## Ga2TeS2 [No. 109]
r2SCAN+rVV10 results
conventional cell volume: 507.0 Å³
number of atoms in the cell: 20

## CsInTlBi [R3m]
DFT-PBEsol results
cell volume V (hexagonal axes, Z = 3): 471.1 Å³

## CuSnSb [No. 216]
DFT-PBEsol results
conventional cell volume: 269.0 Å³
number of formula units Z: 4
volume per atom: 22.42 Å³

## Cs2K7Br9 [No. 38]
r2SCAN+rVV10 results
unit cell volume: 1484 Å³
number of atoms in the cell: 36

## Tl2NiI6 [C2/m]
r2SCAN+U+rVV10 results
cell volume (18 atoms): 624.1 Å³

## AcAl3 [Cmcm]
DFT-r2SCAN results
unit cell volume: 387.2 Å³
number of formula units Z: 4

## NaH [No. 194]
PBEsol+D3(BJ) results
cell volume: 61.29 Å³
number of atoms in the cell: 4

## Sr7Ge2Te3 [No. 12]
r2SCAN+rVV10 results
volume of the unit cell (24 atoms): 912.0 Å³
volume per atom: 38.00 Å³

## Cd3Mg5S6Se2 [No. 156]
DFT-r2SCAN results
unit cell volume: 392.6 Å³
number of formula units Z: 1
volume per atom: 24.54 Å³

## SrCaTi2O6 [No. 40]
DFT-r2SCAN results
conventional cell volume: 464.8 Å³
number of atoms in the cell: 40

## In2AgAu3Sn3 [No. 156]
DFT-HSE06 results
unit-cell volume: 213.2 Å³
number of formula units Z: 1

## Hf2CoSn [No. 11]
DFT-PBEsol results
unit-cell volume (Z = 2): 151.8 Å³
volume per atom: 18.98 Å³

## HgZnSb2 [No. 14]
DFT-r2SCAN results
conventional cell volume: 433.1 Å³
number of formula units Z: 4
volume per atom: 27.07 Å³

## RuNb2O6 [No. 146]
DFT-r2SCAN results
cell volume (hexagonal axes, Z = 3): 315.1 Å³
volume per atom: 11.67 Å³

## SnSeS [No. 115]
rev-vdW-DF2 results
unit cell volume: 165.0 Å³
number of formula units Z: 2

## ZrMoN2 [No. 123]
DFT (LDA) results
unit-cell volume: 42.58 Å³
number of formula units Z: 1
volume per atom: 10.64 Å³

## scheelite-type YAsO4
DFT-r2SCAN results
unit cell volume (24 atoms): 280.3 Å³

## Cr2N [No. 162]
SCAN results
cell volume: 91.17 Å³
number of atoms in the cell: 9
volume per atom: 10.13 Å³

## CaCdZn2S4 [No. 38]
MACE-MPA-0+D3(BJ) (machine-learned potential) results
unit cell volume: 373.1 Å³
number of atoms in the cell: 16
volume per atom: 23.32 Å³

## Hf2S [No. 194]
PET-MAD-S 1.6 (machine-learned potential) results
cell volume V (6 atoms): 116.5 Å³
volume per atom: 19.42 Å³

## Y3Pt7Si4 [No. 12]
DFT-r2SCAN results
volume of the unit cell (28 atoms): 476.0 Å³
volume per atom: 17.00 Å³

## In2Ga4P3As3 [No. 156]
PET-OMat-S (machine-learned potential) results
unit cell volume: 290.3 Å³
number of formula units Z: 1

## BaSrTi2OSe2F2 [No. 107]
DFT-r2SCAN results
volume of the unit cell (Z = 2): 334.6 Å³

## CaCd2ZnSe4 [No. 160]
DFT-r2SCAN results
unit cell volume (hexagonal axes, 24 atoms): 689.2 Å³

## Bi24PtAs7S48 [No. 1]
r2SCAN+rVV10 results
volume of the conventional unit cell (80 atoms): 2044 Å³

## Ti2CO2 [No. 164]
r2SCAN+rVV10 results
cell volume V (Z = 1): 53.90 Å³

## NaMn3I8 [No. 166]
r2SCAN+rVV10 results
unit cell volume (hexagonal axes, 36 atoms): 1215 Å³

## LaCdPb [No. 186]
LAK results
unit cell volume: 187.5 Å³
number of formula units Z: 2

## Ca3NbON3 [No. 160]
r2SCAN+rVV10 results
cell volume (hexagonal axes): 333.4 Å³
number of formula units Z: 3

## HfTi3N4Br4 [No. 6]
r2SCAN+D3(BJ) results
unit-cell volume: 200.0 Å³
number of formula units Z: 1
volume per atom: 16.67 Å³

## CaVSiO5 [No. 14]
r2SCAN+U results
cell volume (32 atoms): 361.6 Å³

## C8H18N2Se4 [No. 12]
r2SCAN+D3(BJ) results
unit cell volume: 747.7 Å³
number of formula units Z: 2
volume per atom: 11.68 Å³